Simulation summary

formula  system  theory  bilayer binding energy [J/m^2]
zirconium disulfide (ZrS$_{2}$)  two-dimensional structure, two stacked monolayers, same orientation, sulfur above deeper-lying sulfur  PET-OMat-S+D3(BJ) (machine-learned potential)  0.393